Cu3 Te3 Y1 (R-3) was studied in r²SCAN, where its B/G equals 3.37, its longitudinal elastic wave velocity (vl) equals 3.31 km/s, its speed of sound (transverse waves) equals 1.53 km/s, its average sound speed v_avg equals 1.72 km/s, its characteristic Debye temperature Θ equals 178 K and its minimum lattice thermal conductivity equals 0.43 W/m-K.